DFT results

Au2HgP2 (Cmcm) by r²SCAN+rVV10 -> magnetic moment per formula unit 0.00 μB
ScIn3Se6 (R3) by r²SCAN -> magnetic moment per formula unit 0.00 μB
AgTmS2 (#109) by r²SCAN (remark: 4f moments left out) -> magnetic moment per formula unit 0.00 μB
IrNa4O4 (#87) by GGA-PBEsol (remark: other calculations of this phase find no net moment) -> magnetic moment per formula unit 2.99 μB